Simulation summary

Formula & Symmetry & Case & Theory & Remark & Result \\
\hline
monoclinic HfO2 & P21/c & S_O, Wyckoff position 4e at (0.43, 0.17, 0.66) & DD-RSH-CAM & further charges may be stable & (4+/2+) CTL above the VBM 2.26 eV; (4+/2+) CTL below the CBM 4.60 eV; (2+/0) CTL above the VBM 2.79 eV; (2+/0) CTL below the CBM 4.08 eV; (0/2-) CTL above the VBM 6.26 eV; (0/2-) CTL below the CBM 0.60 eV \\
AlTaO4 & C2/m & interstitial O & r2SCAN with HSE06 band edges & further charges may be stable & (2+/1+) CTL above the VBM 0.17 eV; (2+/1+) CTL below the CBM 5.57 eV; (1+/0) CTL above the VBM 1.80 eV; (1+/0) CTL below the CBM 3.95 eV; (0/2-) CTL above the VBM 2.95 eV; (0/2-) CTL below the CBM 2.79 eV \\
chalcopyrite BeGeP2 & - & C_P & DFT-HSE06 & - & (0/1-) CTL above the VBM 0.06 eV; (0/1-) CTL below the CBM 1.56 eV \\
amorphous Zr2Al2O7 & - & Mg on Al's site, mean over sites & DFT-HSE06 & this method failed its lab check; a learned potential made the glass & (0/1-) CTL above the VBM 1.02 eV; (0/1-) CTL below the CBM 4.25 eV \\